First-principles data

Calculations on SnZnF4 [Pnna, #52] with r2SCAN yield a magnetic moment of 0.00 μB/atom.
Calculations on Au3MnLa2Ge4 [P-4m2, #115] with r2SCAN yield a formation energy of -0.65 eV/atom.
With r2SCAN, we obtain for Ag3ScLa2 [P4/mmm, #123] a states at the Fermi level of 0.92 per eV per atom.
With r2SCAN, we obtain for In2Zn2Au4Sc3 [P-3m1, #164] a states at the Fermi level of 0.52 per eV per atom.
With r2SCAN, we obtain for Au4Y5La [P4/mmm, #123] a width of hyperbolic range of 0.00 eV and a mean interband ε2 from 800 to 2500 nm of 38.
Calculations on Sb4O5Br2 [P21/c, #14] with r2SCAN yield an electron effective mass of 0.96 m_e.
Calculations on In2Ca5As6 [Pbam, #55] with HSE06 yield a computed band gap of 0.93 eV.
Calculations on BaZn(CO3)2 [R-3] with r2SCAN yield a bulk modulus of 81 GPa.
With r2SCAN+U, we obtain for TiNiBi2O6 [R3, #146] a volume of 12.5 Å³/atom.
With r2SCAN+rVV10, we obtain for a SnMgCu2Te4(110) slab [I-4, #82] (outermost layer half a plane of Te, subsurface CuMg and, on the other side, outermost layer half a plane of Te, subsurface Te and CuSn) a mean surface energy of 0.61 J/m² and a mean tensile surface stress averaged over directions of 0.7 N/m.
Calculations on Na3BP2O8 [C2/c, #15] with r2SCAN yield a mean Bader charge (Na) of 0.90 e, a mean Bader charge (B) of 2.45 e, a mean Bader charge (P) of 3.87 e and a mean Bader charge (O) of -1.61 e.
Calculations on Cu3AsS4 [P-43m, #215] (calculated at 300 K) with r2SCAN yield a frequency below which heat is carried (50%) of 49 cm-1 and a frequency below which heat is carried (90%) of 105 cm-1.